Simulation summary

Compound  Symmetry  Case  Functional  Remark  Result
SrCrP₂O₈  P-1, #2  -  r2SCAN+U  -  calculated smallest direct band-gap energy Eg,dir 0.58 eV
Cu2Ga2Te3S  C2  -  r2SCAN+rVV10  -  C11 103 GPa; C12 50.3 GPa; C13 37.5 GPa; C22 89.1 GPa; C23 51.3 GPa; C33 103 GPa
Co₃Si₂  R-3m, #166  -  MACE-MPA-0 (machine-learned potential)  without LO-TO splitting  top zone-centre optical mode 417 1/cm
Cd₂Ti₆C  Fm-3m, #225  -  r²SCAN  -  volume 16.4 Å3/atom
Be₂RaP₂  I4/mmm, #139  -  HSE06  -  calculated Eg 0.98 eV
Bi₂ErO₄Cl  P4/mmm, #123  Cr replacing Er  r2SCAN with HSE06 band edges  4f levels left out  (3+/2+) triple donor level above the valence band 0.23 eV; (3+/2+) triple donor level below the conduction band 2.22 eV; (2+/+) double donor level above the valence band 0.95 eV; (2+/+) double donor level below the conduction band 1.50 eV; (+/0) donor level above the valence band 1.15 eV; (+/0) donor level below the conduction band 1.30 eV
L21 InCu₂Sc  -  -  GGA-PBEsol  -  softest optical mode frequency at q = 0 (negative if unstable) 123.4 1/cm
LiHf2Cl6  P-31m  -  r²SCAN  -  electronic DOS in a window of about ±0.2 eV centered on the Fermi energy 0.795 states/eV per atom